| crystal | space group | theory | result |
|---|---|---|---|
| YMg2Ag | Cmcm | r²SCAN | unscreened free-carrier plasma energy ħω_p 4.07 eV; lowest of the three principal unscreened plasma energies 3.43 eV; position of the lowest plasmon resonance 10.65 eV; plasmonic quality factor −ε_1/ε_2 at 633 nm 0.80; percentage of solar radiation absorbed by an opaque slab 31 %; daylight transmittance of a 10 nm film 27 % |
| AlCuNiY | R3m, No. 160 | r²SCAN | unscreened free-carrier plasma energy ħω_p 5.52 eV; lowest of the three principal unscreened plasma energies 4.26 eV; position of the lowest plasmon resonance 13.84 eV; plasmonic quality factor −ε_1/ε_2 at 633 nm 0.36; percentage of solar radiation absorbed by an opaque slab 35 %; daylight transmittance of a 10 nm film 32 % |
| RhCu2Ge | Fmmm, No. 69 | r²SCAN | unscreened free-carrier plasma energy ħω_p 4.85 eV; lowest of the three principal unscreened plasma energies 3.65 eV; position of the lowest plasmon resonance 17.44 eV; percentage of solar radiation absorbed by an opaque slab 42 %; daylight transmittance of a 10 nm film 25 %; hyperbolic bandwidth 0.00 eV |
| ScHfNi2Sn2 | P3m1 | r²SCAN | unscreened free-carrier plasma energy ħω_p 2.56 eV; lowest of the three principal unscreened plasma energies 2.31 eV; position of the lowest plasmon resonance 15.83 eV; percentage of solar radiation absorbed by an opaque slab 53 %; daylight transmittance of a 10 nm film 24 %; hyperbolic bandwidth 0.00 eV |
| HfPdGa | P-62m | r²SCAN | unscreened free-carrier plasma energy ħω_p 2.87 eV; lowest of the three principal unscreened plasma energies 0.87 eV; position of the lowest plasmon resonance 14.30 eV; percentage of solar radiation absorbed by an opaque slab 46 %; daylight transmittance of a 10 nm film 17 %; hyperbolic bandwidth 0.39 eV |
| Al2Cu2Ni2ZrHf | P-4m2, No. 115 | r²SCAN | unscreened free-carrier plasma energy ħω_p 3.63 eV; position of the lowest plasmon resonance 15.63 eV; percentage of solar radiation absorbed by an opaque slab 48 %; daylight transmittance of a 10 nm film 36 %; hyperbolic bandwidth 0.00 eV; average interband contribution to Im(ε) in the 800–2500 nm range 34 |
| PdRuNb2 | P4/mmm, No. 123 | r²SCAN | unscreened free-carrier plasma energy ħω_p 5.50 eV; lowest of the three principal unscreened plasma energies 3.83 eV; position of the lowest plasmon resonance 12.08 eV; plasmonic quality factor −ε_1/ε_2 at 633 nm 0.07; percentage of solar radiation absorbed by an opaque slab 34 %; daylight transmittance of a 10 nm film 13 % |
| Ir3La7 | P63mc, No. 186 | r²SCAN | unscreened free-carrier plasma energy ħω_p 2.02 eV; lowest of the three principal unscreened plasma energies 1.85 eV; position of the lowest plasmon resonance 10.98 eV; plasmonic quality factor −ε_1/ε_2 at 633 nm 0.27; percentage of solar radiation absorbed by an opaque slab 40 %; daylight transmittance of a 10 nm film 29 % |
| ZrPd8Ga2 | C2/m | r²SCAN | unscreened free-carrier plasma energy ħω_p 3.70 eV; lowest of the three principal unscreened plasma energies 3.22 eV; plasmonic quality factor −ε_1/ε_2 at 633 nm 0.00; percentage of solar radiation absorbed by an opaque slab 39 %; daylight transmittance of a 10 nm film 21 %; hyperbolic bandwidth 0.00 eV |
| Zn2Ti | Fd-3m, No. 227 | r²SCAN | unscreened free-carrier plasma energy ħω_p 4.15 eV; position of the lowest plasmon resonance 14.24 eV; plasmonic quality factor −ε_1/ε_2 at 633 nm 0.23; percentage of solar radiation absorbed by an opaque slab 42 %; daylight transmittance of a 10 nm film 27 %; average interband contribution to Im(ε) in the 800–2500 nm range 34 |
| IrBaGe2 | Cmcm, No. 63 | r²SCAN | unscreened free-carrier plasma energy ħω_p 3.98 eV; lowest of the three principal unscreened plasma energies 2.49 eV; position of the lowest plasmon resonance 12.59 eV; percentage of solar radiation absorbed by an opaque slab 50 %; daylight transmittance of a 10 nm film 39 %; hyperbolic bandwidth 0.00 eV |
| AgPd2Y | P4/mmm, No. 123 | r²SCAN | unscreened free-carrier plasma energy ħω_p 2.89 eV; lowest of the three principal unscreened plasma energies 2.53 eV; position of the lowest plasmon resonance 8.83 eV; percentage of solar radiation absorbed by an opaque slab 44 %; daylight transmittance of a 10 nm film 23 %; hyperbolic bandwidth 0.00 eV |
| Al3PdHf3 | Cmcm, No. 63 | r²SCAN | unscreened free-carrier plasma energy ħω_p 3.95 eV; lowest of the three principal unscreened plasma energies 2.40 eV; position of the lowest plasmon resonance 17.16 eV; plasmonic quality factor −ε_1/ε_2 at 633 nm 0.05; percentage of solar radiation absorbed by an opaque slab 45 %; daylight transmittance of a 10 nm film 30 % |
| SnInTa4C2 | P-6m2, No. 187 | r²SCAN | unscreened free-carrier plasma energy ħω_p 4.90 eV; lowest of the three principal unscreened plasma energies 2.15 eV; position of the lowest plasmon resonance 19.03 eV; plasmonic quality factor −ε_1/ε_2 at 633 nm 0.03; percentage of solar radiation absorbed by an opaque slab 41 %; daylight transmittance of a 10 nm film 29 % |
| Pt6Al2B | Fm-3m | r²SCAN | unscreened free-carrier plasma energy ħω_p 3.53 eV; position of the lowest plasmon resonance 16.21 eV; percentage of solar radiation absorbed by an opaque slab 43 %; daylight transmittance of a 10 nm film 13 %; average interband contribution to Im(ε) in the 800–2500 nm range 15 |
| GaCu3Sr | Imma, No. 74 | r²SCAN | unscreened free-carrier plasma energy ħω_p 3.53 eV; lowest of the three principal unscreened plasma energies 3.23 eV; position of the lowest plasmon resonance 11.53 eV; plasmonic quality factor −ε_1/ε_2 at 633 nm 1.1; percentage of solar radiation absorbed by an opaque slab 31 %; daylight transmittance of a 10 nm film 38 % |
| Eu3GaP3 | Cmce | r2SCAN+rVV10 | unscreened free-carrier plasma energy ħω_p 0.95 eV; lowest of the three principal unscreened plasma energies 0.86 eV; position of the lowest plasmon resonance 14.30 eV; percentage of solar radiation absorbed by an opaque slab 69 %; daylight transmittance of a 10 nm film 52 %; hyperbolic bandwidth 0.00 eV |
| ZnCo2CrN | P4/mmm, No. 123 | r²SCAN | unscreened free-carrier plasma energy ħω_p 2.99 eV; lowest of the three principal unscreened plasma energies 2.27 eV; position of the lowest plasmon resonance 15.02 eV; plasmonic quality factor −ε_1/ε_2 at 633 nm 0.08; percentage of solar radiation absorbed by an opaque slab 47 %; daylight transmittance of a 10 nm film 30 % |
| AuZrMg | P63/mmc, No. 194 | r²SCAN | unscreened free-carrier plasma energy ħω_p 3.96 eV; lowest of the three principal unscreened plasma energies 3.28 eV; position of the lowest plasmon resonance 12.68 eV; percentage of solar radiation absorbed by an opaque slab 45 %; daylight transmittance of a 10 nm film 25 %; hyperbolic bandwidth 0.00 eV |
| Pt3Ni | R-3m, No. 166 | r²SCAN | unscreened free-carrier plasma energy ħω_p 7.15 eV; lowest of the three principal unscreened plasma energies 4.45 eV; plasmonic quality factor −ε_1/ε_2 at 633 nm 0.75; percentage of solar radiation absorbed by an opaque slab 24 %; daylight transmittance of a 10 nm film 19 %; hyperbolic bandwidth 0.00 eV |
| ZrBiGe2O8 | I-4m2, No. 119 | r²SCAN | unscreened free-carrier plasma energy ħω_p 2.40 eV; lowest of the three principal unscreened plasma energies 0.31 eV; position of the lowest plasmon resonance 1.29 eV; onset of interband transitions 1.84 eV; optical transparency window width ΔE above the plasmon 0.56 eV; percentage of solar radiation absorbed by an opaque slab 76 % |
| Ga8IrLa2 | P4/mmm, No. 123 | r²SCAN | unscreened free-carrier plasma energy ħω_p 4.75 eV; lowest of the three principal unscreened plasma energies 2.87 eV; position of the lowest plasmon resonance 13.69 eV; plasmonic quality factor −ε_1/ε_2 at 633 nm 0.25; percentage of solar radiation absorbed by an opaque slab 34 %; daylight transmittance of a 10 nm film 19 % |
| Y2Au2Bi | P4/mbm | r2SCAN+rVV10 | unscreened free-carrier plasma energy ħω_p 4.13 eV; lowest of the three principal unscreened plasma energies 3.14 eV; position of the lowest plasmon resonance 13.50 eV; plasmonic quality factor −ε_1/ε_2 at 633 nm 0.31; percentage of solar radiation absorbed by an opaque slab 38 %; daylight transmittance of a 10 nm film 25 % |
| CuPd3Ca2Ge4 | P-4m2, No. 115 | r²SCAN | unscreened free-carrier plasma energy ħω_p 5.30 eV; lowest of the three principal unscreened plasma energies 3.73 eV; position of the lowest plasmon resonance 13.39 eV; plasmonic quality factor −ε_1/ε_2 at 633 nm 1.2; percentage of solar radiation absorbed by an opaque slab 30 %; daylight transmittance of a 10 nm film 44 % |
| Ni9Ge2Sb | P4/mmm, No. 123 | r²SCAN | unscreened free-carrier plasma energy ħω_p 2.55 eV; lowest of the three principal unscreened plasma energies 2.26 eV; position of the lowest plasmon resonance 18.01 eV; plasmonic quality factor −ε_1/ε_2 at 633 nm 0.57; percentage of solar radiation absorbed by an opaque slab 36 %; daylight transmittance of a 10 nm film 22 % |
| Ga3La2Si | P-6m2, No. 187 | r²SCAN | unscreened free-carrier plasma energy ħω_p 3.83 eV; lowest of the three principal unscreened plasma energies 3.11 eV; position of the lowest plasmon resonance 13.23 eV; percentage of solar radiation absorbed by an opaque slab 49 %; daylight transmittance of a 10 nm film 25 %; hyperbolic bandwidth 0.00 eV |
| La4AsPTe2 | P2/m, No. 10 | r2SCAN+rVV10 | unscreened free-carrier plasma energy ħω_p 3.44 eV; lowest of the three principal unscreened plasma energies 2.90 eV; position of the lowest plasmon resonance 1.41 eV; optical transparency window width ΔE above the plasmon 0.43 eV; percentage of solar radiation absorbed by an opaque slab 64 %; daylight transmittance of a 10 nm film 62 % |
| BaIr2In2 | I4/mmm | r²SCAN | unscreened free-carrier plasma energy ħω_p 4.16 eV; lowest of the three principal unscreened plasma energies 3.65 eV; position of the lowest plasmon resonance 11.93 eV; percentage of solar radiation absorbed by an opaque slab 45 %; daylight transmittance of a 10 nm film 25 %; hyperbolic bandwidth 0.00 eV |
| ZnZr2N | P63/mmc, No. 194 | r²SCAN | unscreened free-carrier plasma energy ħω_p 3.81 eV; lowest of the three principal unscreened plasma energies 2.80 eV; position of the lowest plasmon resonance 15.10 eV; plasmonic quality factor −ε_1/ε_2 at 633 nm 0.05; percentage of solar radiation absorbed by an opaque slab 45 %; daylight transmittance of a 10 nm film 27 % |
| In3Zn2Ca2 | Cmcm, No. 63 | r²SCAN | unscreened free-carrier plasma energy ħω_p 3.81 eV; lowest of the three principal unscreened plasma energies 2.82 eV; position of the lowest plasmon resonance 11.33 eV; plasmonic quality factor −ε_1/ε_2 at 633 nm 0.00; percentage of solar radiation absorbed by an opaque slab 38 %; daylight transmittance of a 10 nm film 18 % |
| Pt6BaB2 | P6/mmm, No. 191 | r²SCAN | unscreened free-carrier plasma energy ħω_p 4.75 eV; lowest of the three principal unscreened plasma energies 4.58 eV; percentage of solar radiation absorbed by an opaque slab 43 %; daylight transmittance of a 10 nm film 31 %; hyperbolic bandwidth 0.00 eV |
| Ga2InAuBa | Imm2, No. 44 | r²SCAN | unscreened free-carrier plasma energy ħω_p 5.27 eV; lowest of the three principal unscreened plasma energies 4.51 eV; position of the lowest plasmon resonance 11.41 eV; plasmonic quality factor −ε_1/ε_2 at 633 nm 0.41; percentage of solar radiation absorbed by an opaque slab 38 %; daylight transmittance of a 10 nm film 29 % |